With PBEsol, we obtain for La<sub>2</sub>Li<sub>2</sub>Si<sub>2</sub>Ge (space group Cmc2<sub>1</sub>, No. 36) an energy of mixing ΔE<sub>mix</sub> (reference states: Li<sub>2</sub>La<sub>2</sub>Ge<sub>3</sub> and Li<sub>2</sub>La<sub>2</sub>Si<sub>3</sub>, both in space group Cmcm) of 16.47 meV/atom.